Simulation summary

Calculations on a Ti(11-20) contact to ML ZrS₃ with r2SCAN+rVV10 with HSE06 band edges (remark: the sheet didn't stay whole; this method failed a lab check: a barrier's change between two contacts, against spectra) yield an electron barrier height of -0.105 eV and a hole barrier height of 2.129 eV.
With r2SCAN+rVV10 with HSE06 band edges, we obtain for the NdZn(110)/TiO₂(101) [I4₁/amd] contact (remark: this method failed a lab check: a barrier's change between two metals on one substrate; 4f levels left out) an electron barrier height of 0.07 eV and a hole barrier height of 3.52 eV.
With r2SCAN with hybrid band edges, we obtain for the a-Ti₀.₆Ga₀.₄O₁.₃₁N₀.₃₃/4H-SiC interface (remark: a learned potential made the glass; this method failed a lab check: barrier for electrons) an electron injection barrier of -0.319 eV.
Calculations on interfacial P occupying an Ge-or-Si site in the C49-TiSi₂(010)/Si₀.₅Ge₀.₅(001) contact (1.62·10¹⁴ at./cm²) with r2SCAN meta-GGA (remark: an idealized interface; this method failed its lab check) yield an electron barrier height of 0.46 eV and a Schottky barrier height to p-type material, φBp of 0.13 eV.
Calculations on Ag on top of AlP(001) with r2SCAN with HSE06 band edges (remark: this method failed a lab check: a barrier's change between two contacts on one III–V crystal; this method failed a lab check: a barrier's change between two nitrides or other such compounds on Si or Ge) yield an electron barrier height of 0.89 eV and a hole barrier height of 1.37 eV.
With r2SCAN with HSE06 band edges, we obtain for Y₃Si₅ on top of Si(001), with segregated Ca (remark: this method failed its lab check) an electron barrier height of 0.24 eV and a hole barrier height of 0.88 eV.
Calculations on C2/m TaSb2(001) on Pmc21 AlInN2(100) [wurtzite (11-20)], fit 2 with r2SCAN+rVV10 with HSE06 band edges (remark: this method failed a lab check: a barrier's change between two metals on one substrate) yield an electron barrier height of 0.301 eV and a hole barrier height of 2.21 eV.
Calculations on CoAl on top of AlGaN₂(10-10) with r2SCAN with HSE06 band edges (remark: this method failed its lab check) yield an electron barrier height of 1.28 eV and a hole barrier height of 2.90 eV.
With r2SCAN+rVV10 with HSE06 band edges, we obtain for the LuPd(100)/CaTa₄O₁₁(11-22) contact (remark: this method failed a lab check: a barrier's change between two metals on one substrate) an electron barrier height of 0.74 eV and a hole barrier height of 4.22 eV.
Calculations on PdGe on top of AlGaAs₂(001) with r2SCAN with HSE06 band edges (remark: this method failed a lab check: a barrier's change between two contacts on one III–V crystal; this method failed a lab check: a barrier's change between two nitrides or other such compounds on Si or Ge) yield an electron barrier height of 0.946 eV and a hole barrier height of 0.793 eV.
Calculations on a WSi₂(110) contact to ML MoSSe (S side down) with r2SCAN+rVV10 with HSE06 band edges (remark: this method failed a lab check: a barrier's change between two contacts, against spectra) yield an electron barrier height of 0.439 eV and a hole barrier height of 1.508 eV.
With r2SCAN with HSE06 band edges, we obtain for Sr on top of GaP(110) (remark: this method failed a lab check: a barrier's change between two contacts on one III–V crystal; this method failed a lab check: a barrier's change between two nitrides or other such compounds on Si or Ge) an electron barrier height of 1.07 eV and a hole barrier height of 1.16 eV.
Calculations on W(110) bonded to thortveitite-type Sc₂Si₂O₇(110) with r2SCAN+rVV10 with HSE06 band edges yield an electron barrier height of 1.88 eV.
Calculations on the Ni₂Si(101)/tetragonal GeO₂(100) contact with r2SCAN+rVV10 with HSE06 band edges (remark: this method failed a lab check: a barrier's change between two metals on one substrate) yield an electron barrier height of -0.06 eV and a hole barrier height of 3.81 eV.
With r2SCAN+rVV10 with HSE06 band edges, we obtain for the fcc Co(100)/Si₃Ge(110) [diamond structure (100)] contact (remark: this method failed a lab check: a barrier's change between two metals on one substrate) an electron barrier height of 0.53 eV and a hole barrier height of 0.29 eV.
Calculations on the bcc W(110)/AlGaN₂(010) [wurtzite (10-10)] contact, lattice match 2 with r2SCAN+rVV10 with HSE06 band edges (remark: this method failed a lab check: a barrier's change between two metals on one substrate) yield an electron barrier height of 1.83 eV and a hole barrier height of 2.56 eV.
With r2SCAN with HSE06 band edges, we obtain for Re on top of InP(001) (remark: this method failed a lab check: a barrier's change between two contacts on one III–V crystal; this method failed a lab check: a barrier's change between two nitrides or other such compounds on Si or Ge) an electron barrier height of 0.334 eV and a hole barrier height of 1.00 eV.
Calculations on YRh₅ on top of GaN(000-1) with r2SCAN with HSE06 band edges (remark: this method failed its lab check) yield an electron barrier height of 0.88 eV and a hole barrier height of 2.27 eV.
With r2SCAN+rVV10 with HSE06 band edges, we obtain for the Y₄C₅(010)/Y₂GeO₅(20-1) contact (remark: this method failed a lab check: a barrier's change between two metals on one substrate) an electron barrier height of 1.06 eV and a hole barrier height of 4.80 eV.
With r2SCAN+rVV10 with HSE06 band edges, we obtain for monolayer MoSi2N4 on Pd(100) (remark: this method failed a lab check: a barrier's change between two contacts, against spectra) an electron barrier height of 0.504 eV and a hole barrier height of 1.87 eV.
With r2SCAN+rVV10 with HSE06 band edges, we obtain for a Nb₂CS₂ contact to ML MoSSe (S side down) (remark: this method failed a lab check: a barrier's change between two contacts, against spectra) an electron barrier height of 1.16 eV and a hole barrier height of 0.792 eV.
Calculations on a Zn(10-10) contact to ML WSi₂N₄ with r2SCAN+rVV10 with HSE06 band edges (remark: this method failed a lab check: a barrier's change between two contacts, against spectra) yield an electron barrier height of 1.157 eV and a hole barrier height of 1.537 eV.
Calculations on Pd/GaAs junction, Pd(001) on GaAs(001), with O_As at the interface (1.56·10¹⁴ at./cm²) with HSE06 hybrid DFT (remark: an idealized interface; the same calculation in r2SCAN failed its lab check on Si and Ge) yield an electron barrier height of 0.50 eV and a Schottky barrier height to p-type material, φBp of 0.85 eV.
With r2SCAN with HSE06 band edges, we obtain for YRh on top of Si(110) (remark: this method failed its lab check) an electron barrier height of 0.55 eV and a hole barrier height of 0.57 eV.
Calculations on TiGe₂ on top of N-terminated diamond(111) with r2SCAN with HSE06 band edges (remark: this method failed its lab check) yield an electron barrier height of 0.48 eV and a hole barrier height of 4.82 eV.
Calculations on Ru₂Si on top of Si(110), with segregated Se with r2SCAN with HSE06 band edges (remark: this method failed its lab check) yield an electron barrier height of 0.27 eV and a hole barrier height of 0.85 eV.
Calculations on MoIr3 on Cd2SeTe(001) with r2SCAN with HSE06 band edges (remark: this method failed its lab check) yield an electron barrier height of 0.38 eV and a hole barrier height of 0.71 eV.
With r2SCAN+rVV10 with HSE06 band edges, we obtain for the VN(100)/BeTe(100) contact (remark: this method failed a lab check: a barrier's change between two metals on one substrate) an electron barrier height of 1.95 eV and a hole barrier height of 0.43 eV.
Calculations on CaSi on top of Si(111), with segregated S with r2SCAN with HSE06 band edges (remark: this method failed its lab check) yield an electron barrier height of 0.72 eV and a hole barrier height of 0.40 eV.
With r2SCAN with HSE06 band edges, we obtain for VH2 on InP(001) (remark: this method failed its lab check) an electron barrier height of 0.21 eV and a hole barrier height of 1.12 eV.
With r2SCAN+rVV10 with HSE06 band edges, we obtain for the Ti(10-10)/La₂Pd₂O₅(110) contact (remark: this method failed a lab check: a barrier's change between two metals on one substrate) an electron barrier height of 1.10 eV and a hole barrier height of 1.76 eV.
With r2SCAN+rVV10 with HSE06 band edges, we obtain for the ErAs(100)/CdTe(100) contact (remark: this method failed a lab check: a barrier's change between two metals on one substrate; 4f levels left out) an electron barrier height of 0.565 eV and a hole barrier height of 0.726 eV.